Simulation summary

Tl2Sm2NpS6 (C2/m) was studied in HSE06 (remark: 4f levels left out), where its calculated band gap equals 2.17 eV.

InS (indium(II) sulfide) (C2/m) was studied in r2SCAN+rVV10, where its per-axis rms displacement of In atoms from equilibrium at 0 K equals 0.043 Å and its per-axis rms displacement of S atoms from equilibrium at 0 K equals 0.053 Å.

Within r2SCAN+SOC, negative charge carriers (e⁻) in Ba₄P₂O (Cmce) is found to have a S at carrier concentration 1e+18 cm⁻³ and T = 600 K of -508 μV/K, a S at carrier concentration 1e+19 cm⁻³ and T = 600 K of -312 μV/K, a S at carrier concentration 1e+20 cm⁻³ and T = 600 K of -135 μV/K and a S at carrier concentration 1e+21 cm⁻³ and T = 600 K of -55 μV/K.

Within r2SCAN and r2SCAN+rVV10, MgGa2Te3Se (P1) is found to have an ε_inf of 7.33, a vibrational part of the static dielectric constant of 2.67, an optical index n of 2.71, a birefringence Δn of 0.112, a reflectance in the transparent region below the gap of 0.212 and an αel of 34.2 Å³ per formula unit.

Within HSE06, Al₆ZrTi₂ (P6/mmm) (remark: doubtful: it includes the strain energy of another functional's geometry) is found to have a heat of formation of -0.36 eV per atom.

Cu₂MgSrAs₂ (P3̄m1) was studied in HSE06, where its calculated band gap equals 0.42 eV.

Within r2SCAN, InMg₅Sr₆ (Cmmm) is found to have a Vzz(In) of -2.13 ×10²¹ V/m², an asymmetry parameter η of the In EFG tensor of 0.34, a magnitude of the In quadrupole coupling constant of 39.7 MHz and a highest nuclear quadrupole resonance frequency of indium of 6.55 MHz.

ZrMoSeTe₃ (P3m1) was studied in rVV10, where its DOS within ~0.4 eV of EF equals 0.373 states/eV per atom.

Within r2SCAN, Al₂Sc₆ON (Fm3̄m) is found to have an elastic stiffness C11 of 225 GPa, an elastic stiffness C12 of 55.7 GPa and an elastic stiffness C44 of 87.5 GPa.

Within r2SCAN+U and HSE06, GaFeMnO₄ (Imma) is found to have a frequency of the strongest IR mode of 311 cm-1, an infrared intensity IIR of the strongest IR-active phonon of 1075 km/mol, a summed IR intensity ΣI_IR of 5036 km/mol and a maximum polar-mode LO frequency ωLO of 649 cm-1.

Within PBEsol, Ga₂Co₃FeCr₂C₂ (Fmmm) is found to have a DOS within ~0.4 eV of EF of 0.800 states/eV per atom, a degree of spin polarisation around EF of -22.42 %, a Voigt–Reuss–Hill shear modulus of 109.3 GPa, a polycrystalline Young's modulus (Hill) of 279.6 GPa, a maximum phonon frequency at Γ (simulation cell) of 779.5 cm-1 and a largest atomic spin magnetic moment of 1.472 μ_B.

BaRh3Al2 (P6/mmm) was studied in HSE06 (remark: doubtful: it includes the strain energy of another functional's geometry), where its heat of formation equals -0.88 eV per atom.

Within r2SCAN, UY₂O₆ (Immm) is found to have a hole effective mass along the a axis of 1.0 m_e, an effective mass of holes in the b direction of 1.8 m_e and a hole effective mass along c of 2.2 m_e.

Mg3FeSi2O8 (P21/c) was studied in HSE06, where its calculated smallest direct gap equals 4.08 eV.

Within r2SCAN, Ru-99 Mossbauer data on Pt₈PdRu₂ (C2/m) is found to have a Ru isomer shift relative to Ru metal of -0.29 mm/s, a Ru quadrupole coupling constant of -0.03 mm/s, a Vzz(Ru) of -0.37 ×10²¹ V/m² and an asymmetry parameter η of the Ru EFG tensor of 0.78.

Within r2SCAN+U, TiFr₂F₅ (Pmmm) is found to have a dNN(Ti–F) of 1.95 Å and a dNN(Fr–F) of 3.19 Å.